Calculated properties

formula, symmetry, functional, hole mobility at 900 K (AMSET) [cm²/(V s)], "p-type PF_max (AMSET, 900 K) [μW/(cm K²)]", Seebeck coefficient calculated with AMSET at 900 K and a hole concentration of 10¹⁹ cm⁻³ [μV K⁻¹], maximum p-type thermoelectric figure of merit at 900 K (assumed κ_L), hole mobility μ_h at 900 K along the second-highest-mobility axis (AMSET) [cm²/(V s)], polar optical phonon scattering rate of holes in the pure crystal at 900 K [per ps]
BaCaSn, "Pnma, #62", "AMSET without the carriers' screening of phonons (r2SCAN's bands fitted to HSE06's, with spin-orbit coupling)", 4, 5.6, 125, 0.42, 6, 310.1